compound, space group, theory, result
Be1 P2 Pb1, I-42d, r2SCAN+rVV10, unit cell volume 331.4 Å³; number of formula units Z 4
Ba1 Mg1 S2, P4/nmm, r2SCAN+rVV10, unit-cell volume (Z = 2) 203.0 Å³; volume per atom 25.37 Å³
Cs1 Hf1 Na1 Te3, Cmcm, r2SCAN, unit-cell volume (24 atoms) 852.0 Å³
Hg3 O2 Tl4, C2/m, r2SCAN+rVV10, cell volume 448.2 Å³; number of atoms in the cell 18
LiHSe, R-3, PBE, "unit cell volume (hexagonal axes, Z = 18) 1256 Å³"
Co1 Fe3 Mn1, Cm, PBEsol, conventional cell volume 108.2 Å³; number of formula units Z 2
KNaSnF6, P312, r2SCAN, cell volume (Z = 1) 155.2 Å³
Br5 Cl3 Nb1 Ta1, P1, PBE+D3(BJ), volume of the conventional unit cell 273.6 Å³; number of formula units Z 1
Fe2 Hf3 O13 Ta2, Cm, PBE, cell volume V 544.4 Å³; number of atoms in the cell 40
Li3 Mg1, I4/mmm, MACE-MPA-0 (machine-learned potential), cell volume (Z = 2) 160.9 Å³; volume per atom 20.11 Å³
alpha-Cd3As2, I41/acd, MS2, volume of the unit cell (Z = 32) 4035 Å³
As2 K1 Na1 Pt1, Cmcm, vdW-DF2, volume of the conventional unit cell (20 atoms) 545.8 Å³; volume per atom 27.29 Å³
Ag1 In3, P4/mmm, r2SCAN, conventional cell volume (4 atoms) 92.71 Å³
Ba1 Ir1 Ta1, P4/nmm, PBEsol, cell volume 155.6 Å³; number of atoms in the cell 6
Ir2 La1 Pa1, Pmmn, r2SCAN, unit cell volume 182.2 Å³; number of formula units Z 2
L12 PdFe3, Pm-3m, MACE-MPA-0 (machine-learned potential), cell volume (Z = 1) 51.97 Å³
Ni2O(SO4), C2/m, r2SCAN, unit cell volume 382.7 Å³; number of atoms in the cell 32
Al1 B2 N4 Sc1, P3m1, r2SCAN, unit-cell volume 72.47 Å³; number of formula units Z 1
TaPt5, Cmmm, r2SCAN, volume of the conventional unit cell (Z = 2) 186.6 Å³
Si1 Sn1, P4122, LDA, volume of the unit cell (8 atoms) 207.8 Å³
Ga1 In1 O3, R3c, MACE-MPA-0 (machine-learned potential), unit cell volume (hexagonal axes) 342.9 Å³; number of formula units Z 6; volume per atom 11.43 Å³
MgZnAs2, Pca21, r2SCAN+rVV10, unit-cell volume 327.0 Å³; number of formula units Z 4
B3 N1 O9 Si3, R32, r2SCAN, "cell volume V (hexagonal axes, 48 atoms) 993.1 Å³; volume per atom 20.69 Å³"
Mo4CoNi3Ge4, Pm, PBEsol, volume of the conventional unit cell (Z = 1) 158.3 Å³